Calculated properties

## Zn3GaO4 in I-42m
DFT-r2SCAN results
VLT (10 nm film): 98 %
hyperbolic spectral bandwidth Δ(ħω): 0.00 eV
mean imaginary part of the interband dielectric function from 800 to 2500 nm: 0.09

## Y₄BiP₂ in Cmcm
r²SCAN+rVV10 results
mean Bader effective charge QB of Y: 1.55 e
mean Bader effective charge QB of Bi: -1.90 e
mean Bader effective charge QB of P: -2.14 e

## BiCuO3 in P21/c
DFT-r2SCAN results
elastic modulus c46: -4.2 GPa

## Ru2AlP in Cmcm
DFT-r2SCAN results
Drude plasma frequency: 3.67 eV
Fermi velocity vF (rms): 5.24 ×10⁵ m/s
product of resistivity and mean free path: 20.5 ×10⁻¹⁶ Ω m²
minimum plasma frequency: 3.42 eV
maximum plasma frequency: 4.07 eV
ρ × λ (best axis): 17.7 ×10⁻¹⁶ Ω m²

## monoclinic bismuth trioxide, at the r²SCAN equilibrium geometry
HSE06 with spin-orbit coupling results
computed minimum vertical gap between the valence and conduction bands: 3.24 eV
experiment: Bi2O3 (β, tetragonal, P-421c): band gap = 2.58 eV

## sulvanite copper niobium selenide, 300 K
DFT-r2SCAN results
percentage ratio of third-order to harmonic forces under classical thermal sampling: 18
percentage contribution of four-phonon processes to the scattering of heat-carrying phonons: 12
percentage contribution of tunneling to thermal conductivity: 1

## Hg4Se3Te in R3m, +1% biaxial strain in the (0001) plane
DFT-r2SCAN results
lattice constant a: 4.494 angstrom
c lattice constant: 43.21 angstrom
density ρ: 7.693 g/cc
mean nearest-neighbour (NN) spacing: 2.704 angstrom
min. Hg–1NN distance: 2.670 angstrom
longest Hg–X distance (X = first-shell neighbor): 2.846 angstrom

## amorphous Hf1O1.22N0.52 on monolayer MoS2
r²SCAN with hybrid band edges results
remark: a learned potential made the glass; this method failed its lab check
conduction band offset Ec(insulator) − Ec(semiconductor): 1.967 eV
valence band offset Ev(semiconductor) − Ev(insulator): 0.253 eV

## Bi₂MnSnS₆ in C2/m
r²SCAN+rVV10 results
ΔEf: -0.59 eV atom⁻¹

## K₃Ag₃Ta₂S₈ in C2/c
r²SCAN+rVV10 results
Vzz(Ta): 2.69 ×10²¹ V/m²
asymmetry parameter of the electric field gradient at Ta: 0.38
Ta quadrupolar coupling constant CQ (absolute value): 206 MHz
highest-frequency Ta NQR line: 43.5 MHz

## CsPdCl3 in Ibam
DFT-HSE06 results
computed minimum vertical gap between the valence and conduction bands: 3.07 eV
computed band gap with SOC: 3.04 eV

## Ba2Sr2Bi2S in I4/mmm, electrons
r²SCAN+SOC results
remark: The undoped crystal's own electrons and holes change the coefficient by 10 μV/K or more up to 10¹⁸ per cm³ at 600 K and up to 10¹⁹ at 900 K, and the second set's often at heavier doping and lower temperature too. Those values hang on the gap, and on giving electrons and holes the same relaxation time. r2SCAN usually makes a gap too narrow
maximum power factor per unit relaxation time (PF/τ) at 300 K: 2.6 ×10¹⁰ W/(m K² s)
maximum power factor per unit relaxation time (PF/τ) at 600 K: 8.9 ×10¹⁰ W/(m K² s)
maximum power factor per unit relaxation time (PF/τ) at 900 K: 22 ×10¹⁰ W/(m K² s)

## Y₃CuGeSe₇ in P6₃, Cu_Y
r²SCAN with HSE06 band edges results
ZPL of the conduction-band-to-defect transition (initial charge state -1): 0.96 eV
relaxation energy E_rel (electron capture, initial charge -1): 0.23 eV
peak emission energy Eem for electron capture at charge -1 (if radiative): 0.73 eV
PL FWHM (300 K, electron capture, initial charge -1): 0.26 eV

## Ta2Nb2Pd in Fmmm
DFT-r2SCAN results
G: 45.2 GPa
Young's modulus E: 126 GPa
lateral contraction ratio ν: 0.39
density ρ: 12.5 g/cc
bulk modulus −V(∂P/∂V): 191 GPa
AU: 1.0

## MnPdAu₂ in I-4m2
DFT-r2SCAN results
PDOS(EF) of manganese 3d orbitals per eV per atom of Mn: 0.23
PDOS(EF) of palladium 4d orbitals per eV per atom of Pd: 0.14
PDOS(EF) of gold 5d orbitals per eV per atom of Au: 0.054

## Cr₄Rh₃Ir₂ in C2/m
DFT-r2SCAN results
ΔEf: -0.17 eV atom⁻¹